DFT results

ordered WSe$_{1.5}$S$_{0.5}$ in P$\bar{6}$m2, No. 187 | r2SCAN+rVV10 shifted to the HSE06 gap | calculated energy difference ΔE (absorption onset minus band gap) 0.94 eV | threshold energy for direct absorption of 10 per micrometer 2.18 eV | optical absorption coefficient for vertical transitions at a wavelength of 589 nm 6.8 per μm | maximum theoretical PV efficiency for a 0.5-micrometer-thick absorber (direct absorption only) 10.6 %
EuSeO3 in Pnma | r2SCAN shifted to the HSE06 gap | calculated energy difference ΔE (absorption onset minus band gap) 0.02 eV | threshold energy for direct absorption of 10 per micrometer 1.80 eV | optical absorption coefficient for vertical transitions at a wavelength of 589 nm 37 per μm | maximum theoretical PV efficiency for a 0.5-micrometer-thick absorber (direct absorption only) 27.0 %
SrSn$_{4}$Se$_{5}$ in Immm, No. 71 | r2SCAN+rVV10 shifted to the HSE06 gap | calculated energy difference ΔE (absorption onset minus band gap) 0.14 eV | threshold energy for direct absorption of 10 per micrometer 1.28 eV | optical absorption coefficient for vertical transitions at a wavelength of 589 nm 53 per μm | maximum theoretical PV efficiency for a 0.5-micrometer-thick absorber (direct absorption only) 10.5 %
CsTl$_{2}$MoCl$_{8}$ in P2/m, No. 10 | r2SCAN+U+rVV10 shifted to the HSE06 gap | calculated energy difference ΔE (absorption onset minus band gap) 0.01 eV | threshold energy for direct absorption of 10 per micrometer 0.73 eV | optical absorption coefficient for vertical transitions at a wavelength of 589 nm 13 per μm | maximum theoretical PV efficiency for a 0.5-micrometer-thick absorber (direct absorption only) 13.6 %
PbPa$_{2}$Se$_{6}$ in P$\bar{3}$1m, No. 162 | r2SCAN shifted to the HSE06 gap+SOC | calculated energy difference ΔE (absorption onset minus band gap) 0.26 eV | threshold energy for direct absorption of 10 per micrometer 1.99 eV | optical absorption coefficient for vertical transitions at a wavelength of 589 nm 15 per μm | maximum theoretical PV efficiency for a 0.5-micrometer-thick absorber (direct absorption only) 25.3 %
Co$_{2}$F$_{5}$ in Cc, No. 9 | r2SCAN+U shifted to the HSE06 gap | calculated energy difference ΔE (absorption onset minus band gap) 0.02 eV | threshold energy for direct absorption of 10 per micrometer 2.31 eV | optical absorption coefficient for vertical transitions at a wavelength of 589 nm 5.0 per μm | maximum theoretical PV efficiency for a 0.5-micrometer-thick absorber (direct absorption only) 14.5 %
CuInAl4Se8 in C2 | r2SCAN shifted to the HSE06 gap | calculated energy difference ΔE (absorption onset minus band gap) 0.55 eV | threshold energy for direct absorption of 10 per micrometer 3.60 eV | optical absorption coefficient for vertical transitions at a wavelength of 589 nm 0.48 per μm | maximum theoretical PV efficiency for a 0.5-micrometer-thick absorber (direct absorption only) 15.1 %
CaRhIrO6 in P-31c | r2SCAN shifted to the HSE06 gap | calculated energy difference ΔE (absorption onset minus band gap) 0.03 eV | threshold energy for direct absorption of 10 per micrometer 0.89 eV | optical absorption coefficient for vertical transitions at a wavelength of 589 nm 45 per μm | maximum theoretical PV efficiency for a 0.5-micrometer-thick absorber (direct absorption only) 27.1 %